Simulation summary

Al2Ca3Si2 in Immm, #71
functional: the RPA on formation and cohesion (on PBEsol's orbitals)
atomisation energy per atom within the random phase approximation (RPA): 3.24 eV atom⁻¹
RPA-calculated E_form: -0.44 eV atom⁻¹